DFT results

We ran DFT-PBEsol on spinel GeSi₂N₄ (at 2.5 GPa) and found that its computed band gap is 3.2 eV.
When T′-La₄Ni₃O₈ is calculated with PBEsol+U (remark: without LO-TO splitting), the highest optical phonon frequency at Γ is 510 cm-1.
We ran r2SCAN+rVV10 on AcSI in R-3m and found that its 1L electron affinity is 3.22 eV, its layer thickness between outermost atomic planes is 7.83 Å, its monolayer strain on release from the crystal is 0.0 %, its basal spacing of the crystal is 11.05 Å and its shortest interlayer contact distance d_min is 4.29 Å.
We ran DFT (r2SCAN) on Mg2GeO4 in Fd-3m (at 600 K) and found that its κ_L is 15 W m⁻¹ K⁻¹, its isotope-pure lattice thermal conductivity (LTC) is 15 W m⁻¹ K⁻¹, its phonon thermal conductivity for a grain size of 100 nm is 9.9 W m⁻¹ K⁻¹, its lattice contribution to the thermal diffusivity is 4.0 mm²/s, its isochoric heat capacity Cv is 3.75 MJ/(m³ K) and its heat-capacity-weighted phonon–phonon linewidth in per cent of frequency is 1.9.
We ran r2SCAN+rVV10 with HSE06 band edges on the rutile-type ZnF₂ (110)–Pt₃Sn (111) interface and found that its Schottky barrier height for electrons is 1.53 eV.
We ran hybrid DFT (HSE06) on Hf4AlC3 in P63/mmc (remark: doubtful: it includes the strain energy of another functional's geometry) and found that its heat of formation is -1.0 eV atom⁻¹.
We ran DFT-PBEsol on Cs₂RbAsF₆ in Fm-3m, #225 (+1.6% uniaxial deformation along [110], cell otherwise fixed) and found that its minimum optical phonon frequency ω_min at the Γ point (imaginary modes negative) is -56.16 cm-1.
We ran CAM-B3LYP on ordered Ga₀.₇₅Al₀.₂₅As in P-43m, #215 (in the unit cell of Ga₃AlP₄) and found that its computed E_g (direct) is 4.519 eV. In experiments on Ga0.75Al0.25As (alloy, F-43m), the band gap is 1.81 eV (film, 300 K, direct, reflectivity).
When Rb₂MgSiO₄ in I-42m, #121 is calculated with hybrid DFT (HSE06), the computed band gap is 5.4 eV.
We ran DFT (r2SCAN) on the Y-Co compound Y₃Co₂ in Pnnm, #58 and found that its number of 4d electrons per yttrium atom in filled states is 2.1, its band center ε_4d − E_F of occupied Y states is -1.60 eV, its number of 3d electrons per cobalt atom in filled states is 7.9 and its band center ε_3d − E_F of occupied Co states is -2.03 eV.
When ytterbium copper arsenide (Yb₂Cu₄As₃) in P-62m, #189 is calculated with DFT (r2SCAN), the nearest-neighbour Cu–As distance is 2.34 Å and the nearest-neighbour Yb–As distance is 2.78 Å.
When MgZn2O3 in P3m1 (+2.4% uniaxial strain along [11-20], other dimensions held) is calculated with DFT (r2SCAN) (remark: without LO-TO splitting), the highest optical phonon frequency at Γ is 614 cm-1.
When CdI2-type NiTe₂ is calculated with HSE12s, the density of states N(E) averaged over approximately E_F ± 0.2 eV is 0.424 states/eV per atom and the mean magnitude of the group velocity on the Fermi surface is 6.200 10⁵ m/s.
We ran DFT (r2SCAN) on the La-Mg-In compound La₃Mg₂In in P4/mmm, #123 and found that its nearest-neighbour La–In distance is 3.42 Å and its nearest-neighbour La–Mg distance is 3.43 Å.
When thulium iron germanide (TmFe₄Ge₂) in P4₂/mnm, #136 is calculated with DFT (r2SCAN), the average Bader charge of Tm is 1.58 e, the average Bader charge of Fe is 0.06 e and the average Bader charge of Ge is -0.91 e.
When Y3Pd3Cu2 in Cmcm is calculated with DFT (r2SCAN), the R(450 nm) is 46 %, the R(550 nm) is 49 %, the R(633 nm) is 55 % and the R(650 nm) is 56 %.
We ran DFT (r2SCAN) on MgTi₂FeIr₂Ga₂ in P-4m2, #115 (remark: metallic, and in good metals electrons carry most of the heat) and found that its ratio of bulk modulus to shear modulus is 2.52, its v_l is 5.08 km s⁻¹, its transverse sound velocity is 2.59 km s⁻¹, its mean sound speed is 2.90 km s⁻¹, its Debye temperature (Θ_D) is 355 K and its minimum lattice thermal conductivity is 0.96 W m⁻¹ K⁻¹.
When Y₆SnAs₂Se₃ in C2/m, #12 is calculated with r2SCAN+rVV10, the Drude plasma energy ħΩ_p is 3.88 eV, the rms Fermi velocity ⟨v_F²⟩^(1/2) is 7.12 ×10⁵ m/s, the product of electrical resistivity ρ and carrier mean free path λ is 23.9 ×10⁻¹⁶ Ω m², the minimum plasma energy ħω_p is 3.71 eV, the highest plasma frequency ω_p in any direction is 3.96 eV and the electrical resistivity times electron mean free path (ρ·λ) for transport along the best axis is 22.2 ×10⁻¹⁶ Ω m².
When the La-Ag-Bi compound LaAg₂Bi₂ in Cmcm, #63 is calculated with r2SCAN+rVV10, the shortest Ag–Ag distance is 2.82 Å, the nearest-neighbour Ag–Bi distance is 2.95 Å, the shortest Bi–Bi distance is 3.25 Å and the nearest-neighbour La–Bi distance is 3.36 Å.
When SnHfO4 in Pmn21 is calculated with DFT (r2SCAN) (remark: doubtful: two programs disagree under PBEsol), the directionally averaged lattice thermal conductivity at 300 K without isotope scattering is 22.96 W m⁻¹ K⁻¹.
When tantalum chromium carbide (Ta₄Cr₃C₇) in R3, #146 (120-degree spin ordering) is calculated with DFT-PBEsol, the lattice parameter a is 8.009 Å, the unit-cell parameter c is 7.536 Å, the density is 11.47 g/cm^3 and the mean nearest-neighbor separation is 2.045 Å.
When monoclinic LuNiO₃ is calculated with r2SCAN+U, the shear elastic modulus is 91.9 GPa, the E is 239 GPa, the Poisson ratio is 0.30, the density is 9.10 g/cm^3, the inverse volume compressibility is 201 GPa and the A_U is 0.14.
When FeMoO4Cl in P4/nmm is calculated with r2SCAN+U, the nearest-neighbour Mo–O distance is 1.76 Å, the nearest-neighbour Fe–O distance is 1.96 Å and the nearest-neighbour Fe–Cl distance is 2.24 Å.
When BaAsO₃ in P1, #1 is calculated with DFT (r2SCAN), the average volume per atom is 18 A^3/atom.